r2SCAN+rVV10 predicts that hexagonal Y6AlBi2 [No. 189] has a magnetisation of 0.26 T and a spin polarisation at Fermi level of -71 %.
DFT (r2SCAN) predicts that hexagonal Ti6SiTe2 [No. 189] has a magnetisation of 0.18 T and a spin polarisation at Fermi level of 48 %.
DFT (r2SCAN) predicts that La8MgCo2 [C2/m] has a magnetisation of 0.026 T and a spin polarisation at Fermi level of 0.0 %.
DFT (r2SCAN) gives tetragonal Sr2Mn2CuAs2O2 [No. 119] a magnetisation of 0.010 T and a spin polarisation at Fermi level of -44 %.